DFT results

formula, symmetry, case, functional, remark, result
V6FeCo, "P4/mmm, tetragonal", -, r2SCAN meta-GGA, -, bulk modulus K 161 GPa
LiGeBO4, "I-4, tetragonal", "Pm_{Li} defect, at the defect's most favorable μ limit", r2SCAN with HSE06 band edges, further charges may be stable, formation energy (EF = Eg/2) 2.61 eV
NiSe6I2, "P-1, triclinic", -, rVV10, doubtful: the gap is so narrow that the bands may be inverted, me* 0.69 mₑ
zinc hexafluorozirconate (ZnZrF6), "R-3, rhombohedral", temp. 300 K, r2SCAN meta-GGA, -, lattice component of thermal conductivity (κl) 2.8 W/m·K; kL (no isotope scattering) 2.8 W/m·K; lattice thermal conductivity κL for 100 nm grains 2.5 W/m·K; lattice thermal diffusivity αL 1.2 mm²/s; isochoric heat capacity per unit volume 2.41 MJ/(m³ K); anharmonic phonon line width in % of frequency (heat-capacity-weighted average) 4.8